| formula | space group | system | theory | remark | result | expt. |
|---|---|---|---|---|---|---|
| La3In2 | Immm | -3.6% biaxial strain in the (010) plane | PET-OMAD-S (machine-learned potential) | - | softest optical mode frequency at q = 0 (negative if unstable) -34.40 cm-1 | - |
| As1 Se4 Te1 | C2/m | - | r2SCAN+rVV10 | - | unscreened free-electron (Drude) plasma energy 3.36 eV; minimum Drude plasma frequency over polarization directions 2.93 eV; lowest plasmon energy 0.79 eV; optical transparency window width ΔE above the plasmon 0.00 eV; αs (opaque sample) 55 %; T_vis of a 10 nm film 19 % | - |
| hcp Cd | - | at a pressure of 1.5 GPa | HSE06 hybrid DFT | - | softest optical mode frequency at q = 0 (negative if unstable) 40.52 cm-1 | - |
| Mo1 Nb1 Ta1 V1 | Imm2 | - | r2SCAN meta-GGA | - | real part of the dielectric function at 633 nm -1.9; imaginary dielectric function ε2(633 nm) 25 | - |
| Ba2 O6 Ti1 Zr1 | Fm-3m | - | r2SCAN meta-GGA | - | specific heat capacity at room temperature 0.415 J/g·K | - |
| scheelite-type BaMoO4 | I41/a | - | a photodiode's simulation (drift-diffusion, with HSE06's gap and AMSET on r2SCAN's bands) | for evenly absorbed light, since the calculation absorbs none | photodiode 3 dB bandwidth 0.12 GHz; photocurrent density at saturation 32.9 A/cm² | - |
| Cd5 S3 Se1 Te1 | R3m | - | Stillinger-Weber (force field) | - | c44 30.37 GPa; Voigt-Reuss-Hill Poisson ratio ν_VRH 0.255; polycrystalline P-wave velocity 4.307 km/s; shear sound speed (polycrystalline) 2.469 km/s; θD from elastic constants 272.1 K | - |
| Ge3 In1 Ir4 La2 | P-4m2 | - | r2SCAN meta-GGA | - | wavelength of the dip in R(λ) 460 nm; dip reflectivity R_dip 44 % | - |
| cubic CaSiO3 perovskite | - | +2% uniaxial strain parallel to [001] | HSE06+BSE | - | index of refraction at 589 nm (excitons included) 1.969 | unstrained CaSiO3 (wollastonite, P-1): refractive index 1.632 (at 589 nm, single listed value) |
| BaSrTi2O6 | C2/c | - | r2SCAN meta-GGA | - | electron self-trapping energy 0.86 eV; electron polaron level depth (E_CBM − ε_pol) 1.99 eV; depth of the self-trapped electron level on Ti 1.99 eV | - |
| Ge1 Sn1 Tb1 | Cmcm | - | r2SCAN meta-GGA | - | interband ε2 at 0.5 eV 58; interband ε2 at 0.75 eV 36; interband ε2 at 1 eV 21; interband ε2 at 1.25 eV 20; interband ε2 at 1.5 eV 20; interband ε2 at 2 eV 16 | - |
| C2H5N3OS | P21/c | - | r2SCAN+rVV10 | - | electron effective mass m* 3.70 mₑ | - |
| molybdenite (MoS2) | P63/mmc | vacancy-Se pair (V_{S}–Se_{S}) | HSE06 hybrid DFT | Se_S–v_S(-1) has its parts in two layers | pair binding energy (Se_{S}⁰ + V_{S}⁻ → (Se_{S}–V_{S})⁻, positive = bound) 0.02 eV | - |
| Ag1 Cl6 Fr2 Y1 | Fm-3m | - | r2SCAN+rVV10 shifted to the HSE06 gap | - | refractive index extrapolated to infinite wavelength 1.76; high-frequency dielectric constant 3.11; n(589 nm) 1.79; Abbe number Vd 43; photon energy at which the direct absorption coefficient reaches 1 μm⁻¹ 5.76 eV; calculated absorption onset relative to the band gap 0.45 eV | - |
| Al5 Bi2 La1 S12 | I41/acd | gap: HSE06, wavelength: 248, period: 100, width: 30, height: 150 | Meep, on r2SCAN with the gap of HSE06 | - | wire-grid polarisation extinction ratio for 248 nm light 41.8 dB; wire-grid transmission for the passed polarisation at 248 nm 42 % | - |
| Cd1 Cu1 F6 Rb2 | P4/mmm | - | r2SCAN shifted to the HSE06 gap | - | photon energy at which the direct absorption coefficient reaches 1 μm⁻¹ 3.89 eV; calculated absorption onset relative to the band gap 0.15 eV; photon energy at which the direct absorption coefficient reaches 10 μm⁻¹ 5.83 eV; direct optical absorption coefficient α at λ = 589 nm 0.00 per μm; ideal solar cell efficiency for a 0.5 μm thick absorber with direct absorption only 0.1 % | - |